Calculations on NiCoZr2 (space group No. 11) with GGA-PBEsol yield a unit cell volume (Z = 2) of 127.0 Å³ and a volume per atom of 15.87 Å³. Calculations on Be2ZnCd3Te6 (space group P1) with GGA-PBEsol yield a unit cell volume of 342.9 Å³, a number of atoms in the cell of 12 and a volume per atom of 28.57 Å³. With GGA-PBE, we obtain for LaPb2TaO6 (space group P4/mmm) a unit cell volume of 165.5 Å³ and a number of atoms in the cell of 10. With HSE06+D3, we obtain for MgZn3Se4HCl (space group No. 11) a unit cell volume (20 atoms) of 436.8 Å³. With MACE-MPA-0 (machine-learned potential), we obtain for CdSnSe2 (space group R-3m) a unit cell volume (hexagonal axes) of 309.4 Å³, a number of atoms in the cell of 12 and a volume per atom of 25.78 Å³. With r2SCAN+U, we obtain for VCrNaCl6 (space group No. 163) a unit cell volume (18 atoms) of 414.5 Å³ and a volume per atom of 23.03 Å³. Calculations on α-beryllium iodide (space group No. 72) with SevenNet-l3i5+D3(BJ) (machine-learned potential) yield a unit cell volume of 373.7 Å³ and a number of atoms in the cell of 12. With PET-MAD-S 1.6+D3(BJ) (machine-learned potential), we obtain for aluminum arsenide a unit cell volume (Z = 4) of 180.7 Å³ and a volume per atom of 22.58 Å³. Calculations on CoGaAl (space group P42/mmc) with BEEF-vdW yield a unit cell volume (Z = 2) of 90.73 Å³ and a volume per atom of 15.12 Å³. Calculations on MnAcNdLaPO3Te (space group No. 166) with HSE06 hybrid DFT yield a unit cell volume (hexagonal axes, Z = 6) of 1149 Å³. With r2SCAN meta-GGA, we obtain for LiHCl2 (space group No. 58) a unit cell volume of 132.5 Å³ and a number of atoms in the cell of 8. With r2SCAN meta-GGA, we obtain for TiAlScSrO6 (space group No. 4) a unit cell volume (20 atoms) of 211.6 Å³ and a volume per atom of 10.58 Å³. Calculations on AlNi2Ti2P (space group No. 160) with r2SCAN meta-GGA yield a unit cell volume (hexagonal axes) of 259.8 Å³ and a number of formula units Z of 3. With MACE-MPA-0 (machine-learned potential), we obtain for V2ZnMgF10 (space group No. 5) a unit cell volume (28 atoms) of 367.0 Å³. Calculations on Ni6FeMn (space group No. 225) with PET-OMat-S (machine-learned potential) yield a unit cell volume (Z = 4) of 356.8 Å³ and a volume per atom of 11.15 Å³. With r2SCAN meta-GGA, we obtain for MoZrCN (space group No. 160) a unit cell volume (hexagonal axes, 12 atoms) of 136.0 Å³. With r2SCAN meta-GGA, we obtain for Al2Cu2Ca3O5S2 (space group No. 139) a unit cell volume (28 atoms) of 351.1 Å³. Calculations on HgPt4Te3 (space group R-3m) with r2SCAN meta-GGA yield a unit cell volume (hexagonal axes) of 1115 Å³, a number of atoms in the cell of 48 and a volume per atom of 23.23 Å³. Calculations on InAg2As (space group No. 38) with r2SCAN+rVV10 yield a unit cell volume (32 atoms) of 697.3 Å³. With r2SCAN meta-GGA, we obtain for Ga2Ca5Ge5 (space group No. 12) a unit cell volume (24 atoms) of 570.2 Å³ and a volume per atom of 23.76 Å³. With HSE06 hybrid DFT, we obtain for Sn3Zn3Cu6Se4S8 (space group No. 8) a unit cell volume (48 atoms) of 1019 Å³. With GGA-PBE, we obtain for body-centered cubic silver a unit cell volume of 35.86 Å³ and a number of atoms in the cell of 2. Calculations on InNF (space group No. 12) with optB86b-vdW yield a unit cell volume (Z = 4) of 248.0 Å³ and a volume per atom of 20.67 Å³. Calculations on Ba2MgN6C6O6 (space group R-3) with r2SCAN meta-GGA yield a unit cell volume (hexagonal axes, Z = 3) of 715.1 Å³.